Computed values

1. hexagonal CaPt₂B [P6₂22]: r²SCAN total magnetic moment 0.00 μB per formula unit
2. tetragonal Mg₂Co₃Al₂ [I4/mmm]: r²SCAN total magnetic moment 0.00 μB per formula unit
3. monoclinic Zr₂Cr₃Bi [P2₁/m]: r²SCAN total magnetic moment 0.00 μB per formula unit
4. Ba2RuPbO6 [P4/mmm]: vdW-DF-C09 (remark: another spin order may be lower) total magnetic moment 2.63 μB per formula unit
5. Ti5GaSn3 [P63/mcm]: r²SCAN total magnetic moment 0.00 μB per formula unit
6. MnNi2SnN [P4/mmm]: r2SCAN+rVV10 (remark: another spin order may be lower) total magnetic moment 2.55 μB per formula unit
7. trigonal IrSbI [P3̄m1]: r2SCAN+rVV10 total magnetic moment 0.00 μB per formula unit
8. trigonal BaCrO₃ [P3̄m1]: PBE+U (remark: another spin order may be lower) total magnetic moment 1.0 μB per formula unit